- rock-salt LuSe in Fm-3m, #225: r²SCAN energy above the hull (EAH) 48 meV per atom, atomisation energy per atom 5.19 eV per atom, density of states at the Fermi level 0.46 per eV per atom, bare linear specific-heat coefficient γ_b 2.18 mJ/(mol K²), mass per unit volume 9.57 g/cm³
- IrPd2 in Pnma, on the lattice of CoPd2: PBEsol+DMFT Sommerfeld coefficient γ 9.228 mJ/(mol K²)